Crystal  Symmetry  Functional  E_mix (ref. MgGa2Se3Te and MgGa2S3Te, both P1) [meV/atom]
Ga2MgS2SeTe  #1  rMS-RPBEl  1.547